DFT results

Calculations on Sb substituting for Bi in CaCuBi in P63mc (1 in 8) with HSE06 (remark: doubtful: it includes the strain energy of another functional's geometry) yield an energy of substitution of -0.52 eV.
Calculations on a Cd atom occupying a Mg lattice site in Cu1 Ga2 La1 Mg1 in I-4m2 (1 in every 5 substituted) with HSE06 yield an energy of substitution of -0.07 eV.
With LDA, we obtain for a Re atom occupying a Ta lattice site in trirutile MgTa2O6 (1 in every 8 substituted) (remark: doubtful: it includes the strain energy of another functional's geometry) an energy of substitution of 5.93 eV.
With r²SCAN+SOC, we obtain for a Cu atom occupying a Mo lattice site (10-fold site) in Al4 Mo1 in Cm (1 in every 6 substituted) (remark: doubtful: it includes the strain energy of another functional's geometry) an energy of substitution of 1.55 eV.
Calculations on C substituting for B in Mg2Ir5B2Ge in P4/mbm (1 in 8) with PET-OMat-S (machine-learned potential) yield an energy of substitution of 2.40 eV.
Calculations on a Se atom occupying an O lattice site (site 2 of 2) in O4 Pb3 in P42/mbc (1 in every 16 substituted) with MACE-MPA-0 (machine-learned potential) yield an energy of substitution of 2.30 eV.
With MS1, we obtain for Cu substituting for Al in B2 PdAl in Pm-3m (1 in 16) (remark: doubtful: it includes the strain energy of another functional's geometry) an energy of substitution of 1.06 eV.
With r²SCAN, we obtain for Nb substituting for Zr (site 1 of 2) in BaSr3Zr4O12 in Pm (1 in 8) an energy of substitution of 3.01 eV.
Calculations on a Na atom occupying a Mg lattice site in wurtzite MgSe in P63mc (1 in every 18 substituted) with r²SCAN yield an energy of substitution of 2.46 eV.
Calculations on a Ta atom occupying a Cd lattice site in wurtz-stannite Cu2CdSiSe4 (1 in every 4 substituted) with r²SCAN yield an energy of substitution of 2.88 eV.
With r²SCAN+rVV10, we obtain for a Sb atom occupying a S lattice site (next to 1 Li) in Li2 S4 Th1 Tl2 in C2/m (1 in every 16 substituted) (remark: doubtful: it includes the strain energy of another functional's geometry) an energy of substitution of 3.46 eV.
With PET-OMat-S (machine-learned potential), we obtain for a Mn atom occupying a Cr lattice site in Cr2 Rh1 in Fd-3m (1 in every 16 substituted) an energy of substitution of -0.08 eV.
With WC, we obtain for a Sr atom occupying a La lattice site (11-fold site) in Cu2 La5 Ni5 in C2/m (1 in every 15 substituted) (remark: doubtful: it includes the strain energy of another functional's geometry) an energy of substitution of 0.82 eV.
Calculations on a Se atom occupying an O lattice site (site 2 of 3) in high-temperature BaSiO3 (1 in every 24 substituted) with LDA (remark: doubtful: it includes the strain energy of another functional's geometry) yield an energy of substitution of 4.22 eV.
Calculations on a Sc atom occupying a Hf lattice site in Hf1 Te5 in Cmcm (1 in every 6 substituted) with SCAN+rVV10 (remark: doubtful) yield an energy of substitution of -0.48 eV.
With HSE06, we obtain for an As atom occupying a Se lattice site in Se4 Sr5 Te1 in I4/m (1 in every 16 substituted) an energy of substitution of 3.06 eV.